DFT (r2SCAN) gives Al₃NiY₃Si₂ in P-62m an ω_p of 3.15 eV, a root-mean-square Fermi velocity of 4.39 ×10⁵ m/s, a ρ·λ of 23.4 ×10⁻¹⁶ Ω m², a lowest Drude plasma frequency of 2.73 eV, a ħω_p (max) of 3.34 eV and a ρλ along the most favorable axis of 20.5 ×10⁻¹⁶ Ω m². DFT (r2SCAN) predicts that Ru₂ErGe₂ in I4/mmm has an ω_p of 4.37 eV, a root-mean-square Fermi velocity of 5.58 ×10⁵ m/s, a ρ·λ of 15.0 ×10⁻¹⁶ Ω m², a lowest Drude plasma frequency of 3.82 eV, a ħω_p (max) of 5.31 eV and a ρλ along the most favorable axis of 10.6 ×10⁻¹⁶ Ω m². DFT (r2SCAN) gives W4Cr9 in R-3m an ω_p of 2.34 eV, a root-mean-square Fermi velocity of 2.09 ×10⁵ m/s, a ρ·λ of 21.3 ×10⁻¹⁶ Ω m², a lowest Drude plasma frequency of 1.90 eV, a ħω_p (max) of 2.53 eV and a ρλ along the most favorable axis of 19.2 ×10⁻¹⁶ Ω m². r2SCAN+rVV10 predicts that Fe₄Te₃Se in Imm2 has an ω_p of 0.46 eV, a root-mean-square Fermi velocity of 1.50 ×10⁵ m/s, a ρ·λ of 365 ×10⁻¹⁶ Ω m², a lowest Drude plasma frequency of 0.24 eV, a ħω_p (max) of 0.54 eV and a ρλ along the most favorable axis of 267 ×10⁻¹⁶ Ω m². r2SCAN+U predicts that MnMgO₄ in C222₁ has an ω_p of 0.45 eV, a root-mean-square Fermi velocity of 0.90 ×10⁵ m/s, a ρ·λ of 232 ×10⁻¹⁶ Ω m², a lowest Drude plasma frequency of 0.40 eV, a ħω_p (max) of 0.53 eV and a ρλ along the most favorable axis of 184 ×10⁻¹⁶ Ω m². DFT (r2SCAN) gives Ca2LuSe3 in P-3m1 an ω_p of 3.43 eV, a root-mean-square Fermi velocity of 7.00 ×10⁵ m/s, a ρ·λ of 29.8 ×10⁻¹⁶ Ω m², a lowest Drude plasma frequency of 1.79 eV, a ħω_p (max) of 4.00 eV and a ρλ along the most favorable axis of 21.9 ×10⁻¹⁶ Ω m². DFT (r2SCAN) predicts that IrNiCaSi₂ in I-4m2 has an ω_p of 3.98 eV, a root-mean-square Fermi velocity of 4.90 ×10⁵ m/s, a ρ·λ of 16.5 ×10⁻¹⁶ Ω m², a lowest Drude plasma frequency of 3.91 eV, a ħω_p (max) of 4.11 eV and a ρλ along the most favorable axis of 16.1 ×10⁻¹⁶ Ω m². DFT (r2SCAN) predicts that Fe2Pd6Ga in Fmmm has an ω_p of 5.12 eV, a root-mean-square Fermi velocity of 5.46 ×10⁵ m/s, a ρ·λ of 13.1 ×10⁻¹⁶ Ω m², a lowest Drude plasma frequency of 4.96 eV, a ħω_p (max) of 5.32 eV and a ρλ along the most favorable axis of 12.0 ×10⁻¹⁶ Ω m². DFT (r2SCAN) gives BaNiGa in P21/c an ω_p of 2.15 eV, a root-mean-square Fermi velocity of 2.61 ×10⁵ m/s, a ρ·λ of 29.5 ×10⁻¹⁶ Ω m², a lowest Drude plasma frequency of 1.75 eV, a ħω_p (max) of 2.38 eV and a ρλ along the most favorable axis of 24.2 ×10⁻¹⁶ Ω m². DFT (r2SCAN) gives PdRuW in Cmcm an ω_p of 4.32 eV, a root-mean-square Fermi velocity of 3.75 ×10⁵ m/s, a ρ·λ of 10.8 ×10⁻¹⁶ Ω m², a lowest Drude plasma frequency of 2.87 eV, a ħω_p (max) of 5.81 eV and a ρλ along the most favorable axis of 5.91 ×10⁻¹⁶ Ω m². DFT (r2SCAN) gives Ga₂Au₃La in C2/m an ω_p of 3.99 eV, a root-mean-square Fermi velocity of 5.04 ×10⁵ m/s, a ρ·λ of 17.0 ×10⁻¹⁶ Ω m², a lowest Drude plasma frequency of 3.21 eV, a ħω_p (max) of 4.79 eV and a ρλ along the most favorable axis of 12.4 ×10⁻¹⁶ Ω m². DFT (r2SCAN) gives Ga₄PtNi₃Y₂ in P-4m2 an ω_p of 4.28 eV, a root-mean-square Fermi velocity of 4.51 ×10⁵ m/s, a ρ·λ of 13.1 ×10⁻¹⁶ Ω m², a lowest Drude plasma frequency of 2.98 eV, a ħω_p (max) of 4.80 eV and a ρλ along the most favorable axis of 10.5 ×10⁻¹⁶ Ω m². DFT (r2SCAN) gives Sn₇Ca in Fm-3m an ω_p of 5.41 eV, a root-mean-square Fermi velocity of 8.43 ×10⁵ m/s and a ρ·λ of 15.2 ×10⁻¹⁶ Ω m². DFT (r2SCAN) gives Al₂RhNi in P4/mmm an ω_p of 6.06 eV, a root-mean-square Fermi velocity of 5.91 ×10⁵ m/s, a ρ·λ of 8.56 ×10⁻¹⁶ Ω m², a lowest Drude plasma frequency of 4.68 eV, a ħω_p (max) of 6.64 eV and a ρλ along the most favorable axis of 6.97 ×10⁻¹⁶ Ω m². DFT (r2SCAN) predicts that Al₄MgY₅ in P4/mmm has an ω_p of 2.94 eV, a root-mean-square Fermi velocity of 4.30 ×10⁵ m/s, a ρ·λ of 26.2 ×10⁻¹⁶ Ω m², a lowest Drude plasma frequency of 2.04 eV, a ħω_p (max) of 3.29 eV and a ρλ along the most favorable axis of 20.5 ×10⁻¹⁶ Ω m². DFT (r2SCAN) predicts that MoW₆Ta in P4/mmm has an ω_p of 6.07 eV, a root-mean-square Fermi velocity of 8.32 ×10⁵ m/s, a ρ·λ of 12.7 ×10⁻¹⁶ Ω m², a lowest Drude plasma frequency of 6.06 eV, a ħω_p (max) of 6.09 eV and a ρλ along the most favorable axis of 12.2 ×10⁻¹⁶ Ω m².